DFT results

* ZrSeTe (P-3m1): BEEF-vdW unit cell volume 181.7 Å³, number of formula units Z 2, volume per atom 30.29 Å³
* Pt3TeO6 (R3): PET-OMat-S (machine-learned potential) unit cell volume (hexagonal axes, Z = 3) 408.2 Å³
* Al2NP (P3m1): DFT (PBE) unit cell volume (Z = 1) 61.00 Å³
* CuInGeSe4 (I-4): r2SCAN+rVV10 unit cell volume (14 atoms) 351.8 Å³, volume per atom 25.13 Å³
* HgZn4Te5 (mercury zinc telluride) (I-4m2): DFT (LDA) unit cell volume (20 atoms) 571.6 Å³
* Zn5Se2Te3 (Imm2): DFT (r2SCAN) unit cell volume 522.2 Å³, number of formula units Z 2
* PbGe3 (R3m): DFT (PBEsol) unit cell volume (hexagonal axes, Z = 6) 649.5 Å³, volume per atom 27.06 Å³
* MnFe2Ni9 intermetallic (P-3m1): MEAM (force field) unit cell volume 135.1 Å³, number of formula units Z 1
* LiVO2 (lithium vanadium oxide) (I4_1/a): hybrid DFT (HSE06) unit cell volume (32 atoms) 284.5 Å³
* BaCuF4 (barium copper fluoride) (I4/mcm): r2SCAN+U unit cell volume 392.4 Å³, number of atoms in the cell 24
* Ti6PtTe2 (P-62m): DFT (r2SCAN) unit cell volume 162.7 Å³, number of atoms in the cell 9
* In3AuSb4 (indium gold antimonide) (P4/mmm): MS-B86bl unit cell volume (8 atoms) 213.7 Å³, volume per atom 26.72 Å³
* ScInSnSe4 (scandium indium tin selenide) (R3m): vdW-DF3-opt2 unit cell volume (hexagonal axes) 534.2 Å³, number of atoms in the cell 21
* Na2TiMoO6 (Pmm2): PET-OMat-S (machine-learned potential) unit cell volume 122.0 Å³, number of atoms in the cell 10
* PbF4 (I4/mmm): r2SCAN+D3(BJ) unit cell volume (Z = 2) 143.9 Å³, volume per atom 14.39 Å³
* DyFe2O6 (dysprosium iron oxide) (P-31m): DFT (r2SCAN) unit cell volume 99.34 Å³, number of atoms in the cell 9, volume per atom 11.04 Å³
* Sc2HfCo3 (P4/mmm): DFT (r2SCAN) unit cell volume (Z = 1) 93.75 Å³
* Hf2Si2CGe3 (Cmm2): SOGGA unit cell volume (Z = 2) 286.6 Å³
* CsTlBr3 (cesium thallium bromide) (Pm-3m): DFT (PBE) unit cell volume 202.7 Å³, number of atoms in the cell 5
* L12 TiPd3 (Pm-3m): PET-OMat-S (machine-learned potential) unit cell volume (4 atoms) 60.36 Å³, volume per atom 15.09 Å³
* InGaZnO4 (R3m): DFT (r2SCAN) unit cell volume (hexagonal axes, Z = 3) 244.5 Å³
* Pb2SnSi3C6 (P1): SOGGA unit cell volume 164.9 Å³, number of formula units Z 1
* Mn3Ga2Al2 intermetallic (C2/m): DFT (r2SCAN) unit cell volume (14 atoms) 194.3 Å³, volume per atom 13.88 Å³
* La2SH4 (R-3m): DFT (LDA) unit cell volume (hexagonal axes) 289.8 Å³, number of atoms in the cell 21, volume per atom 13.80 Å³